1. CaIrO3-type magnesium metasilicate, 600 K: r2SCAN meta-GGA lattice thermal conductivity 8.7 W/m·K, lattice thermal conductivity κl in the absence of isotopic disorder 8.8 W/m·K, κL at 100 nm grain size 7.8 W/m·K, thermal diffusivity of the lattice 1.9 mm²/s, CV per unit volume 4.50 MJ/(m³ K), specific-heat-weighted anharmonic phonon linewidth in percent of frequency 3.5
2. Mn6Ni16P7 (Fm-3m), neutral P vacancy, site 24d at 0 0.25 0.25, P-rich: r2SCAN meta-GGA unrelaxed defect formation energy 3.48 eV, net magnetic moment change Δμ 0.0 Bohr magnetons
3. TlZrF5 (P21/c): r2SCAN shifted to the HSE06 gap static refractive index n(0) 1.73, high-frequency dielectric constant 2.98, index of refraction at 589 nm 1.75, long-wavelength refractive-index anisotropy 0.024, optical anisotropy Δn (589 nm) 0.024, Abbe coefficient 42
4. FeCl2·2H2O (C2/m): r2SCAN+U+rVV10 shifted to the HSE06 gap absorption threshold for vertical transitions at α = 1 μm⁻¹ 4.50 eV, calculated onset–gap separation (E_onset − E_gap) 0.59 eV, absorption threshold for vertical transitions at α = 10 μm⁻¹ 5.91 eV, α_dir(589 nm) 0.00 per μm, limiting efficiency of a 0.5-micrometre-thick solar cell based on the direct absorption spectrum 0.0 %
5. Mo2S2SeTe (Cm), +1% biaxial strain in the (100) plane: HSE06+D3(BJ) frequency of the lowest Γ-point optical mode (negative values denote imaginary frequencies) 113.3 1/cm
6. KCuC2 (P4/mmm): r2SCAN meta-GGA frequency of the lowest Γ-point optical mode (negative values denote imaginary frequencies) 64.10 1/cm, relative permittivity εr (electronic contribution, averaged over directions) 3.793, mean long-wavelength refractive index 1.948
7. Ba5Al5Si (P-6m2): r2SCAN meta-GGA 450 nm reflectance 49 %, 550 nm reflectance 49 %, 633 nm reflectance 51 %, 650 nm reflectance 51 %
8. YScZrO5 (Cmc21): r2SCAN meta-GGA mean atomic volume 15 A^3/atom
9. Zn2SnSiAs4 (I-4), vacant silicon site, growth conditions giving the lowest defect formation energy: r2SCAN with HSE06 band edges formation energy (charge +2, Fermi level at VBM) 1.84 eV, formation energy (charge 0, Fermi level at VBM) 1.48 eV, formation energy (charge -1, Fermi level at VBM) 3.01 eV, formation energy (charge -3, Fermi level at VBM) 5.21 eV, formation energy (charge -4, Fermi level at VBM) 6.64 eV
10. Sr8Ag (I4/mmm), (100) surface, 6.8 Å film: r2SCAN meta-GGA mean nearest-neighbor separation 3.831 Å, distance between the top and bottom atomic planes of the slab 5.886 Å, closest atom–atom distance 3.554 Å
11. Ba2GeAs2 (P21/c), Si on As's site, site 4e at 0.24 0.1 0.67, in the growth that favours it most: r2SCAN+rVV10 with HSE06 band edges midgap formation energy 1.39 eV
12. TiMo3S4Te4 (P3m1), +1% uniaxial strain along [11-20], other dimensions held: r2SCAN+D3(BJ) mean nearest-neighbor separation 2.546 Å, distance from sulfur to the closest atom in its first coordination shell 2.376 Å, longest S–neighbour distance in the first coordination sphere 2.466 Å